Calculations on intermetallic NiAuCu2In2 (P3m1) with BLYP yield a unit cell volume (Z = 1) of 103.6 Å³.

Calculations on B2NP (P-6m2) with rev-vdW-DF2 yield a volume of the unit cell (4 atoms) of 49.32 Å³ and a volume per atom of 12.33 Å³.

With SevenNet-l3i5 (machine-learned potential), we obtain for Sc4As3S (Cmmm) a volume of the unit cell of 323.2 Å³ and a number of formula units Z of 2.

Calculations on RhVO4 (rhodium vanadate) (Pnc2) with r²SCAN+U yield a unit cell volume of 120.5 Å³ and a number of formula units Z of 2.

Calculations on the hafnium titanium niobium nitride HfTiNb2N4 (P2/m) with DFT-r2SCAN yield a unit cell volume (8 atoms) of 85.22 Å³ and a volume per atom of 10.65 Å³.

Calculations on BiSbSe3 (R3m) with PBE+D3(BJ) yield a conventional cell volume (hexagonal axes) of 408.2 Å³ and a number of atoms in the cell of 15.

Calculations on ZrPtGe (P-43m) with DFT-PBEsol yield a unit cell volume of 242.0 Å³, a number of formula units Z of 4 and a volume per atom of 20.16 Å³.

Calculations on AgRu2 (I4/mcm) with DFT (LDA) yield a cell volume V of 181.8 Å³, a number of atoms in the cell of 12 and a volume per atom of 15.15 Å³.

Calculations on CoRu3Ga4 (P4/mmm) with DFT-r2SCAN yield a volume of the unit cell (8 atoms) of 104.6 Å³.

Calculations on intermetallic Hf3Mn2Pd (P4/mmm) with DFT-HSE06 yield a volume of the unit cell (6 atoms) of 98.98 Å³.

Calculations on ceria (CeO2) (Fm-3m) with DFT-PBE yield a unit cell volume (Z = 4) of 163.1 Å³ and a volume per atom of 13.59 Å³.

With DFT-HSE06, we obtain for the titanium niobium germanide Ti2NbGe2 (P4/mbm) a volume of the unit cell (Z = 2) of 159.6 Å³.

With r²SCAN+rVV10, we obtain for Ru2Ir3Sb5Te5 (Pc) a cell volume V (Z = 2) of 678.0 Å³ and a volume per atom of 22.60 Å³.

Calculations on Al2B4N5As (P-3m1) with PBE+D3(BJ) yield a conventional cell volume (Z = 1) of 138.2 Å³ and a volume per atom of 11.52 Å³.

With DFT-PBEsol, we obtain for Zr2InC MAX phase a unit cell volume (Z = 2) of 143.3 Å³ and a volume per atom of 17.92 Å³.

Calculations on Bi (Im-3m) with DFT-PBEsol yield a unit cell volume (2 atoms) of 59.91 Å³.

Calculations on Na2VO2 (P-3m1) with DFT-r2SCAN yield a volume of the conventional unit cell (Z = 1) of 69.00 Å³ and a volume per atom of 13.80 Å³.

With DFT-r2SCAN, we obtain for Cd2Si2AsP3 (C2) a unit cell volume (16 atoms) of 350.0 Å³ and a volume per atom of 21.88 Å³.

Calculations on Ag2CdGeSe4 (Aem2) with PBE+D3(BJ) yield a cell volume V (Z = 4) of 843.8 Å³.

With DFT-r2SCAN, we obtain for Mg3Sc2Ge3O12 (Ia-3d) a cell volume V (160 atoms) of 1786 Å³.

With PET-OMAD-S+D3(BJ) (machine-learned potential), we obtain for AgIn3Sb2Te2 (P-4m2) a unit cell volume (8 atoms) of 260.7 Å³ and a volume per atom of 32.59 Å³.

With DFT-r2SCAN, we obtain for AgTaO3 (R-3c) a cell volume V (hexagonal axes, 30 atoms) of 363.4 Å³.

With r²SCAN+D4, we obtain for the bismuth iridium sulfide BiIrS (Pca21) a unit cell volume (12 atoms) of 235.0 Å³ and a volume per atom of 19.58 Å³.

Calculations on chalcopyrite magnesium germanium arsenide with r²SCAN+rVV10 yield a unit cell volume of 390.7 Å³, a number of formula units Z of 4 and a volume per atom of 24.42 Å³.